DFT results

Calculations on tetragonal LiEu(SO4)2 (space group P-4n2) with r²SCAN yield an effective density of valence states at 300 K of 2e+21 per cm³, a distance to the next valence band of its spin of 0.00 eV and a distance to the valence top of the other spin of 0.25 eV.
Calculations on cubic Ba2LaPdO6 (space group Fm-3m) with r²SCAN yield an interband ε2 (3 eV) of 3.8 and an interband ε2 (5 eV) of 2.7.